Simulation summary

PbNi3(P2O7)2 (P21/c) was studied in r²SCAN+U, where its hole mass (at 3° from c) equals 6.6 m_e and its hole mass (along b) equals 14 m_e. Within r²SCAN+rVV10, Rb<sub>2</sub>Ag<sub>2</sub>NpS<sub>4</sub> (C2/m, monoclinic) is found to have a hole mass (along b) of 0.55 m_e and a hole mass (along a) of 2.7 m_e. BaCaGeS4 (P2_1/m) was studied in r²SCAN+rVV10, where its hole mass (along b) equals 0.36 m_e, its hole mass (at 22° from [101]) equals 3.5 m_e and its hole mass (at 8° from [10−1]) equals 6.9 m_e. Li<sub>8</sub>Fe<sub>4</sub>O<sub>11</sub> (P1, triclinic) was studied in r²SCAN+U, where its hole mass (at 12° from [1−10]) equals 24 m_e and its hole mass (at 19° from c) equals 37 m_e.